crystal	symmetry	theory	unit cell volume (hexagonal axes) [Å³]	number of formula units Z
MgZrB2O6	R-3, #148	DFT-r2SCAN	295.8	3